r²SCAN+U+rVV10 predicts that Li3Tl3VCl8 (R-3m) has a nearest neighbours (V–Cl) of 2.52 Å, a nearest neighbours (Li–Cl) of 2.57 Å and a nearest neighbours (Tl–Cl) of 3.14 Å.

DFT-r2SCAN predicts that CCr6N (P-1, #2) has a density of 6.23 g/cm³.

r²SCAN+rVV10 predicts that the (010) surface of InGaS3 (Pnnm) has a surface ionization energy of 7.05 eV.

r²SCAN on a learned potential's paths predicts that Pb migration by the interstitial mechanism in PbSeO3 (P21/m) (charge: 2, path: the easiest) has a migration barrier of 0.79 eV.

DFT-r2SCAN gives Ge2LuOs2 (I4/mmm, #139) an elastic constant C33 of 264.9 GPa, an elastic constant C44 of 60.07 GPa, a Poisson's ratio (Hill average) of 0.331, a longitudinal speed of sound in a polycrystal of 4.384 km/s, a transverse speed of sound in a polycrystal of 2.205 km/s and an elastic Debye temperature of 284.2 K.

DFT-PBEsol predicts that the (10-10) surface of Sc2Mn3Fe (P63/mmc) has a surface energy of 2.32 J/m2.

DFT-r2SCAN predicts that BaCaGe (Pnma, #62) has a distance to the next valence band of 0.05 eV.

DFT-r2SCAN predicts that Hf3Si4Zr2 (P21/c, #14) has a plasma frequency of 3.02 eV, a rms Fermi velocity of 3.61 ×10⁵ m/s, a resistivity times mean free path of 20.3 ×10⁻¹⁶ Ω m², a lowest plasma frequency of 2.60 eV, a highest plasma frequency of 3.56 eV and a resistivity times mean free path along best axis of 14.7 ×10⁻¹⁶ Ω m².

SCAN gives InSn2Y (P4/mmm, #123) a formation energy of -0.54 eV/atom.

HSE06 + SOC predicts that electrons in the conduction band of SSr5Te4 (I4/mmm, #139) has a Seebeck coefficient at 300 K (doping 1e+18 per cm³) of -459 μV/K, a Seebeck coefficient at 300 K (doping 1e+19 per cm³) of -270 μV/K, a Seebeck coefficient at 300 K (doping 1e+20 per cm³) of -110 μV/K and a Seebeck coefficient at 300 K (doping 1e+21 per cm³) of -28 μV/K.

DFT-r2SCAN predicts that K2CeTe3O12 (R-3m) has a calculated least direct gap of 2.20 eV and a calculated band gap with spin-orbit coupling of 2.15 eV.

DFT-HSE06 gives Hf3Mo4S14 (P312, #149) a calculated least direct gap of 1.63 eV.

DFT-r2SCAN gives CaSe6Y5 (C2/m, #12) an electrons per atom (filled shells, Y 4d) of 2.2, an electrons per atom (filled shells, Se 4p) of 4.7 and a band centre from the Fermi level (filled shells, Se 4p) of -5.18 eV.

DFT-r2SCAN gives H6PtSr2 (Cmce, #64) a formation energy of -0.67 eV/atom.

r²SCAN+U shifted to the HSE06 gap predicts that InMoO4 (P21/c) has a refractive index at long wavelengths of 2.44, an electronic permittivity of 5.94, a refractive index at 589 nm of 2.71, a birefringence at long wavelengths of 0.207, a birefringence at 589 nm of 0.504 and an onset of direct absorption at 1 per μm of 1.85 eV.

r²SCAN+rVV10 predicts that AsLaSeSr (R3m, #160) has a formation energy of -2.05 eV/atom.

r²SCAN with HSE06 band edges gives O on P's site in Ga7AlP8 (F-43m) (site 16e at 0.38 0.38 0.38) a zero phonon line (hole capture at charge 0) of 1.17 eV, a relaxation energy (hole capture at charge 0) of 0.22 eV, a mean phonon energy (hole capture at charge 0) of 42 meV, a classical barrier to nonradiative capture (hole capture at charge 0) of 1.01 eV, an emission peak if radiative (hole capture at charge 0) of 0.94 eV and an emission width at 300 K (hole capture at charge 0) of 0.28 eV.

r²SCAN+rVV10 gives CuI4KLi2 (I-42m, #121) a mean Bader charge (K) of 0.83 e, a mean Bader charge (Li) of 0.90 e, a mean Bader charge (Cu) of 0.38 e and a mean Bader charge (I) of -0.75 e.

r²SCAN+rVV10 with HSE06 band edges predicts that interstitial F in Nb2OF8 (P2/c) (in the growth that favours it most) has a formation energy with Fermi level at valence band top (charge 0) of 1.96 eV and a formation energy with Fermi level at valence band top (charge -1) of 4.46 eV.

DFT-PBEsol gives LaN2OTa (Fmmm, #69) (+1.5% uniaxial strain along [100]) an electron effective mass of 0.34 m_e.

r²SCAN+rVV10 predicts that NbTe4Zr (P2/m, #10) has a quadrupole coupling size (Nb) of 52.0 MHz and a highest NQR line (Nb) of 8.59 MHz.

DFT-r2SCAN predicts that Ga8La3 (Immm, #71) has a unscreened plasma energy of free electrons of 2.91 eV, a least unscreened plasma energy over polarisations of 2.51 eV, a lowest plasmon of 13.33 eV, a sunlight absorbed by an opaque piece of 42 %, a daylight through a 10 nm film of 19 % and a width of hyperbolic range of 0.00 eV.

r²SCAN+rVV10 predicts that melt-quenched amorphous In2O3-ZnO-GeO2 (34.1 mol% GeO2 and 22 mol% In2O3, balance ZnO) (remark: a learned potential made the glass; this method failed its lab check; its conductivities tend to be low) has a Allen-Feldman thermal conductivity (600 K) of 0.805 W/(m K).

r²SCAN+U gives NiO2Se (P1, #1) a hole mass (at 5° from a) of 1.1 m_e and a hole mass (at 9° from b) of 3.5 m_e.

DFT-r2SCAN predicts that the H-vacancy pair (H_i–v_Te) in cubic CdTe has a metastable transition level above valence band (0/-1) of 0.65 eV.

HSE06 + SOC predicts that electrons in the conduction band of Se2Te (R-3m, #166) has a Seebeck coefficient at 600 K (doping 1e+18 per cm³) of -145 μV/K, a Seebeck coefficient at 600 K (doping 1e+19 per cm³) of -133 μV/K and a Seebeck coefficient at 600 K (doping 1e+20 per cm³) of -62 μV/K.

r²SCAN with HSE06 band edges gives a-SiO2 with a NbNi overlayer (remark: a learned potential made the glass; doubtful) a hole barrier of 5.129 eV.

DFT-r2SCAN gives Hf3Mn2S8 (C2/m, #12) a cohesive energy with spin-orbit coupling of 5.24 eV/atom.

DFT-r2SCAN gives Au2CsHg2Rb (P-3m1, #164) a mean Bader charge (Cs) of 0.74 e, a mean Bader charge (Rb) of 0.76 e, a mean Bader charge (Au) of -0.62 e and a mean Bader charge (Hg) of -0.13 e.

DFT-PBEsol predicts that CuPtY2 (P4/mmm, #123) has a bulk modulus of 101 GPa.

DFT (LDA) gives Hf2NbRh6Zn3 (Immm, #71) (-1.5% uniaxial strain along [010]) a density of states within about 0.4 eV of the Fermi level of 0.464 states/eV per atom.

r²SCAN+U+rVV10 predicts that ClNiO (Pmmn, #59) has a site moments (Ni) of 1.20 μB, a site moments (O) of -0.16 μB and a site moments (Cl) of -0.07 μB.